{"formula": "Zr6Cu3P8", "sg": "R-3m", "xc": "r2SCAN", "bulk modulus B [GPa]": 126}
{"formula": "(110) alpha-Rb2Te surface", "sg": "Pnma", "case": "9.4 Å thick", "xc": "r2SCAN", "surface energy per unit area [J m-2]": 0.20}
{"formula": "SrTa2Sb2O11", "sg": "Cm", "xc": "HSE06", "calculated band-gap energy [eV]": 3.81}
{"formula": "Ta2Ge", "sg": "I4/mcm", "xc": "r2SCAN", "electric field gradient V_zz at Ta [×10²¹ V/m²]": 12.7, "asymmetry parameter of the electric field gradient at Ta": 0.95, "absolute value of the nuclear quadrupole coupling constant of tantalum [MHz]": 972, "highest ν_NQR(Ta) [MHz]": 188, "electric field gradient V_zz at Ge [×10²¹ V/m²]": 12.3, "asymmetry parameter of the electric field gradient at Ge": 0.00}
{"formula": "V3Si on Ge(110)", "xc": "r2SCAN with HSE06 band edges", "electron Schottky barrier [eV]": 0.56, "hole Schottky barrier [eV]": 0.09}
{"formula": "Ce4Mg7Ge6", "sg": "C2/m", "xc": "r2SCAN", "saturation magnetisation μ_0M_s [T]": 0.16}
{"formula": "Sc7B8O3", "sg": "P-3m1", "xc": "r2SCAN", "electrical resistivity of a square nanowire 8 nm wide at room temperature (r2SCAN, with any SOC correction) [micro-ohm cm]": 41.8, "τ_Drude (300 K, r2SCAN, SOC-corrected where applicable) [fs]": 18.3, "phonon contribution to the resistivity at 77 K from Ziman's formula with the r2SCAN functional and any spin-orbit coupling (SOC) correction [micro-ohm cm]": 0.77, "ħω_p (r2SCAN, incl. any SOC correction) [eV]": 3.34, "relative temperature coefficient of the electron-phonon resistivity, d(ln ρ)/dT, at room temperature [% per K]": 0.513, "r2SCAN electrical resistivity anisotropy ratio (max/min, including any SOC correction)": 1.58}
{"formula": "La2CuPtO6", "sg": "P21/m", "xc": "r2SCAN", "Pugh's ductility index (B/G)": 2.54, "longitudinal sound velocity [km/s]": 5.39, "transverse speed of sound [km/s]": 2.74, "Debye velocity [km/s]": 3.07, "Debye temperature (Θ_D) [K]": 393, "lower limit of lattice thermal conductivity [W/(m K)]": 1.1}